Crystal	Space group	Functional	Remark	Magnetic moment [μB/formula unit]
MgHg$_4$Te$_5$	I$\bar{4}$, No. 82	r2SCAN+rVV10	-	0.00
gallium antimonate	P2$_1$2$_1$2, No. 18	r2SCAN+rVV10	-	0.00
Cs2Tl3I7	Amm2	r2SCAN+rVV10	-	0.00
B2 PdAl	-	DFT-r2SCAN	-	0.00
Li$_6$Ca$_2$N	P4/mmm, No. 123	r2SCAN+rVV10	-	0.00
Mg$_2$HgZnSe$_4$	I$\bar{4}$2m, No. 121	r2SCAN+rVV10	-	0.00
KLi$_2$BaNb$_2$As$_4$	P$\bar{4}$m2, No. 115	DFT-r2SCAN	the magnetic order is undecided	2.21
lanthanum oxyselenide	P$\bar{3}$m1, No. 164	r2SCAN+D4	-	0.00
MgIrSb	F$\bar{4}$3m, No. 216	DFT-r2SCAN	-	0.00
siderite (ferrous carbonate)	R$\bar{3}$c, No. 167	rVV10	in its own antiferromagnetic order	0.00
BaLa2IrPdPt	Cmcm	r2SCAN+rVV10	-	0.00
Os$_3$AsP$_5$	Pmn2$_1$, No. 31	r2SCAN+rVV10	-	0.00
MgAl$_2$Se$_2$S$_2$	R$\bar{3}$m, No. 166	r2SCAN+rVV10	-	0.00
lithium metatitanate	Immm, No. 71	r2SCAN+U	-	0.00
Ba$_2$Ce$_2$O$_5$	Ima2, No. 46	DFT-r2SCAN	-	1.96
La$_3$ScIn$_2$	Ibam, No. 72	DFT-r2SCAN	-	2.24